- gehlenite C2AS: r²SCAN unit cell volume 296.2 Å³, number of atoms in the cell 24, volume per atom 12.34 Å³
- LaYAl₂ (space group Amm2, no. 38): GGA-PBEsol volume of the unit cell (8 atoms) 203.0 Å³
- LiAgGa2 (space group F-43m): r²SCAN+rVV10 unit cell volume (Z = 4) 252.5 Å³
- Nb₄Si₃GeSe₄ (space group I-42m, no. 121): rVV10 cell volume V 463.3 Å³, number of formula units Z 2, volume per atom 19.30 Å³
- Zr6CoAlSb (space group P-62m): MACE-MPA-0 (machine-learned potential) (remark: doubtful: it relaxed to a cell whose proportions differ from the given one's by over 8%) volume of the unit cell 370.5 Å³, number of atoms in the cell 18
- MnSnI₄ (space group P2/c, no. 13): r²SCAN+U+rVV10 cell volume (Z = 2) 451.0 Å³
- RhCu₇ (space group P-6m2, no. 187): MACE-MPA-0 (machine-learned potential) conventional cell volume (Z = 1) 108.9 Å³
- BaIn₃Sn (space group Cmcm, no. 63): r²SCAN cell volume V (Z = 4) 623.2 Å³
- MgCuZn3O5 (space group Imm2): HISS volume of the conventional unit cell 233.5 Å³, number of formula units Z 2
- Ga5NAs3P (space group R3m): GGA-PBEsol unit cell volume (hexagonal axes, 30 atoms) 595.5 Å³
- Au₂SnSb₂ (space group C2/m, no. 12): HSE conventional cell volume 239.7 Å³, number of formula units Z 2, volume per atom 23.97 Å³
- CsB3S5 (space group P1): r²SCAN unit-cell volume 214.4 Å³, number of formula units Z 1
- Ba₂NdPaO₆ (space group Fm-3m, no. 225): MACE-MPA-0 (machine-learned potential) cell volume (40 atoms) 737.9 Å³, volume per atom 18.45 Å³
- NbTiMo₂ (space group F-43m, no. 216): LAK unit cell volume (16 atoms) 273.0 Å³, volume per atom 17.06 Å³
- Sc₅SiSe₂S₂ (space group C2/m, no. 12): LDA unit cell volume 364.7 Å³, number of formula units Z 2
- Ca₆PdAg₂ (space group Immm, no. 71): r²SCAN unit cell volume (36 atoms) 1079 Å³